orthorhombic Pt3 Rb2 Se4 (Fmmm, No. 69)
functional: r²SCAN
volume of the conventional unit cell (Z = 4): 1005 Å³

monoclinic Mg2 Se1 Te3 Zn2 (Pm, No. 6)
functional: HSE06
volume of the conventional unit cell: 472.7 Å³
number of formula units Z: 2

InAlGa2P3Sb (Pm)
functional: PBEsol
volume of the conventional unit cell: 187.6 Å³
number of formula units Z: 1

monoclinic Na2 S3 (C2/c, No. 15)
functional: r²SCAN
volume of the conventional unit cell: 433.8 Å³
number of atoms in the cell: 20
volume per atom: 21.69 Å³